Formula; Space group; Case; Method; Remark; Result
Ti₂Nb₃Ru₅; P4/mmm, #123; +4.5% shear deformation between [001] and [110]; r²SCAN; -; "D(E) averaged from about 0.2 eV below to about 0.2 eV above EF 0.866 states/eV per atom; strain energy per atom 7.613 meV per atom; τ_shear 3.651 GPa"
NdPt₂(110) (Fd-3m)/Ho₂O₃(110) (Ia-3) stack; -; -; r2SCAN+rVV10; this method failed a lab check: work of separation; ideal work of separation (W_sep) 1.91 J/m²
Au₂SeBr₃; P-1, #2; -; r2SCAN+rVV10; -; "principal EFG component Vzz at the Se site -35.0 ×10²¹ V/m²; selenium electric field gradient (EFG) asymmetry parameter 0.62"
Cs₂U₂W₂O₁₃; P-1, #2; -; HSE06; -; calculated electronic band gap 3.9 eV
ordered Ge₀.₈₇₅Si₀.₁₂₅O₂; Immm, #71; -; HSE06; -; formation enthalpy -1.8 eV atom⁻¹
ScGa₃O₆; Pna2₁, #33; -; PBE0; -; atomic volume 11 Å³ per atom
ordered In₀.₅Ga₀.₅Cl₂; Pnma, #62; -; r2SCAN+rVV10; -; "Ga quadrupolar coupling magnitude 4.01 MHz; Ga NQR frequency ν_NQR (highest line) 2.02 MHz"
Dy(IO₃)₃; P2₁/c, #14; self-localized hole; r²SCAN; -; "polaron self-trapping energy 0.80 eV; level energy relative to the VBM (E − E_VBM) 2.35 eV; strain energy of the distorted lattice 1.55 eV"
AlInWO6; P312; -; r²SCAN; -; "min. optical phonon freq. at Γ (imag. as negative) 113.3 1/cm; mean clamped-ion dielectric constant 5.246; isotropically averaged refractive index n(λ → ∞) 2.290; birefringence (ne − no) 0.145"
K₃Nb(O₂)₄; I-42m, #121; -; r²SCAN; -; "distance to the convex hull 95 meV per atom; crystal binding energy relative to isolated atoms 4.18 eV atom⁻¹; ρ 3.12 g/cm³"
Ca3IrZn3; C2/m; -; r²SCAN; -; "Ca 3d projected DOS at the Fermi level (states/eV per Ca atom) 0.48; Ir 5d projected DOS at the Fermi level (states/eV per Ir atom) 0.39; Zn 3d projected DOS at the Fermi level (states/eV per Zn atom) 0.008"
amorphous SiO₂/Mn₃Ca interface; -; -; r2SCAN with HSE06 band edges; "a learned potential made the glass; doubtful"; p-type SBH 6.265 eV